Simulation summary

AgSb (Amm2) | r2SCAN | conventional cell volume (Z = 6): 287.0 Å³
PbSmRb (Pnma) | r2SCAN | conventional cell volume: 466.3 Å³ | number of atoms in the cell: 12 | volume per atom: 38.86 Å³
3R-gallium selenide | HSE06+D3 | conventional cell volume (hexagonal axes): 284.5 Å³ | number of formula units Z: 6
arsenic triselenide (As2Se3) (C2/m) | rev-vdW-DF2 | conventional cell volume (20 atoms): 475.3 Å³